Calculated properties

cesium indium bromide CsInBr$_{3}$ [P-1]; r2SCAN+rVV10; shortest In–Br distance: 2.58 Å; shortest Cs–Br distance: 3.61 Å
V-Ir-Pd compound V$_{6}$IrPd [Pm-3]; r²SCAN; shortest V–V distance: 2.36 Å; shortest V–Ir distance: 2.66 Å; shortest V–Pd distance: 2.67 Å
La-Mg-Zn compound La$_{6}$Mg$_{5}$Zn [Cmmm]; r²SCAN; shortest La–Zn distance: 3.30 Å; shortest La–Mg distance: 3.36 Å
yttrium hafnium nitride Y$_{2}$Hf$_{2}$N$_{3}$ [C2/m]; r²SCAN; shortest Hf–N distance: 2.18 Å; shortest Y–N distance: 2.42 Å